First-principles data

Ti₂TaWC₄ (No. 10)
functional: PBEsol
lowest q = 0 optical phonon frequency ν_opt (minus sign if imaginary): 117.8 cm-1
electron-phonon coupling constant λ: 0.694
electronic mean free path at T = 300 K: 4.199 nm

BaCaCdAg (Amm2)
functional: PET-OMAD-S (machine-learned potential)
lowest q = 0 optical phonon frequency ν_opt (minus sign if imaginary): 67.65 cm-1

α-copper indium diselenide, -1.6% uniaxial strain along [110]
functional: r2SCAN
lowest q = 0 optical phonon frequency ν_opt (minus sign if imaginary): 57.51 cm-1
κ_l,avg (300 K): 7.580 W/m·K
κ_ph(300 K) perpendicular to the c axis: 7.501 W/m·K
lattice thermal conductivity parallel to c (300 K): 7.737 W/m·K
orientation-averaged phonon thermal conductivity at 300 K for isotopically pure material: 7.624 W/m·K
expt.: unstrained CuInSe2 (I-42d): thermal conductivity 3.7 W/(m K) (298 K); unstrained CuInSe2 (chalcopyrite, I-42d): thermal conductivity 0.086 W/(cm K), thermal conductivity 0.09 W/(cm K)

lonsdaleite silicon, +3% shear strain between [1-100] and [0001]
functional: SCC-DFTB (tight binding)
lowest q = 0 optical phonon frequency ν_opt (minus sign if imaginary): 125.4 cm-1

Ga₂SSe₂ (No. 109)
functional: r2SCAN
lowest q = 0 optical phonon frequency ν_opt (minus sign if imaginary): 57.43 cm-1
κ_l,avg (300 K): 3.567 W/m·K
κ_ph(300 K) perpendicular to the c axis: 3.777 W/m·K
lattice thermal conductivity parallel to c (300 K): 3.147 W/m·K
orientation-averaged phonon thermal conductivity at 300 K for isotopically pure material: 3.602 W/m·K

ZrV2C2 (R-3m)
functional: PBEsol
lowest q = 0 optical phonon frequency ν_opt (minus sign if imaginary): 146.5 cm-1

Ru2Si (Fm-3m)
functional: rev-vdW-DF2
lowest q = 0 optical phonon frequency ν_opt (minus sign if imaginary): 191.3 cm-1

Sr₂Al₂O₅ (No. 12)
functional: MACE-MPA-0 (machine-learned potential)
lowest q = 0 optical phonon frequency ν_opt (minus sign if imaginary): 100.7 cm-1

CdGeBr₆ (No. 148), on the lattice of CdSiBr6
functional: PBEsol
lowest q = 0 optical phonon frequency ν_opt (minus sign if imaginary): 43.72 cm-1

MgHgTe₂ (No. 31), at 4 GPa
functional: HSE06
lowest q = 0 optical phonon frequency ν_opt (minus sign if imaginary): 16.34 cm-1

GaB₂As₂Sb (No. 156)
functional: r2SCAN
lowest q = 0 optical phonon frequency ν_opt (minus sign if imaginary): 70.44 cm-1
κ_l,avg (300 K): 51.16 W/m·K
κ_ph(300 K) perpendicular to the c axis: 58.34 W/m·K
lattice thermal conductivity parallel to c (300 K): 36.80 W/m·K
orientation-averaged phonon thermal conductivity at 300 K for isotopically pure material: 53.74 W/m·K

Co₂Zn₂Ge (No. 164), -0.8% uniaxial strain along [11-20]
functional: HSE06
lowest q = 0 optical phonon frequency ν_opt (minus sign if imaginary): 118.4 cm-1

Ti₃MoRu₂ (No. 123), on the lattice of Zr3MoRu2
functional: HSE06
lowest q = 0 optical phonon frequency ν_opt (minus sign if imaginary): 72.90 cm-1

V₂MoCr (No. 225)
functional: LDA
lowest q = 0 optical phonon frequency ν_opt (minus sign if imaginary): 250.8 cm-1

GeRu₂O₆ (No. 162)
functional: HSE06
remark: doubtful
lowest q = 0 optical phonon frequency ν_opt (minus sign if imaginary): -1424 cm-1

Cu₂GaBSe₄ (No. 82)
functional: SevenNet-l3i5+D3(BJ) (machine-learned potential)
lowest q = 0 optical phonon frequency ν_opt (minus sign if imaginary): 51.67 cm-1